With PBEsol, we obtain for Sr₂CdO₃ (Immm, orthorhombic) a lowest optical-branch frequency at the BZ center (negative for an imaginary mode) of 62.80 cm⁻¹, a mean electronic dielectric constant ε_∞ of 4.632 and an orientationally averaged refractive index in the long-wavelength limit of 2.152.

With r2SCAN, we obtain for the (101) surface plane of Ca₅Ag₄Zn (P4/mmm, tetragonal) (14.3 Å film) a work function φ of 3.22 eV.

With r2SCAN+rVV10, we obtain for the (102) surface plane of In₂GeTe (I-42d, tetragonal) a surface energy of 0.60 J/m^2.

Calculations on MgZn4Se3Te2 (R3m) with r2SCAN yield a m_e* of 0.15 m0.